Calculated properties

Compound, Space group, Functional, Result
hafnium disulphide, Pbca, GGA-PBEsol, unit-cell volume 455.4 Å³; number of atoms in the cell 24
sodium hydride, Fm3̄m, GGA-PBE, unit-cell volume (8 atoms) 113.0 Å³; volume per atom 14.12 Å³
W₂Te₅Se, P1, rVV10, unit-cell volume 420.3 Å³; number of formula units Z 2
AgAlSeS, Pna2₁, r2SCAN+rVV10, unit-cell volume 362.2 Å³; number of formula units Z 4
Y₅As, R3̄m, GGA-PBEsol, unit-cell volume (hexagonal axes) 540.4 Å³; number of formula units Z 3
Ni7Sb, P-6m2, SevenNet-0 (machine-learned potential), unit-cell volume 94.29 Å³; number of formula units Z 1; volume per atom 11.79 Å³
potassium triniobate, Cmcm, rVV10, unit-cell volume 736.3 Å³; number of formula units Z 4
Ba₈Au₂In, C2/m, r²SCAN, unit-cell volume (Z = 2) 992.2 Å³
calcium nickel nitride, P4₂/mmc, r²SCAN, unit-cell volume 87.48 Å³; number of formula units Z 2
MgNb2O6, P3, r²SCAN, unit-cell volume 311.9 Å³; number of formula units Z 3
In2AlPAs2, Pm, GGA-PBEsol, unit-cell volume 305.1 Å³; number of atoms in the cell 12
PtNi₃Si₂, P6̄m2, r²SCAN, unit-cell volume (Z = 1) 71.31 Å³; volume per atom 11.89 Å³
InAlN2, P3m1, GGA-PBE, unit-cell volume 53.49 Å³; number of atoms in the cell 4
Li₂Sn₂Te₃, R3̄m, r²SCAN, "unit-cell volume (hexagonal axes, Z = 3) 603.5 Å³"
MgIn2SiP4, Pc, r²SCAN, unit-cell volume 371.8 Å³; number of atoms in the cell 16
Ba2ZrNbO6, Fm-3m, TM, unit-cell volume 572.6 Å³; number of formula units Z 4
Th3P4-type Ce₃S₄, -, r²SCAN, unit-cell volume (28 atoms) 654.1 Å³; volume per atom 23.36 Å³
Cu₂MnTiO₆, P1̄, r2SCAN+U, unit-cell volume 201.6 Å³; number of formula units Z 2; volume per atom 10.08 Å³
Ba₂SnOS₃, Immm, MS-PBEl, unit-cell volume (14 atoms) 348.4 Å³; volume per atom 24.89 Å³
RbLi₂Bi, Pmmn, r2SCAN+rVV10, unit-cell volume (8 atoms) 244.9 Å³
BaPb₂F₆, Immm, AM05, unit-cell volume 319.3 Å³; number of formula units Z 2
Hf₂GeSiO₈, I4̄, GGA-PBEsol, unit-cell volume 237.6 Å³; number of formula units Z 2
KTh2C2Te2, C2/m, r2SCAN+rVV10, unit-cell volume (14 atoms) 369.6 Å³
La₂AlGe, Pmmn, GGA-PBE, unit-cell volume (8 atoms) 224.6 Å³; volume per atom 28.07 Å³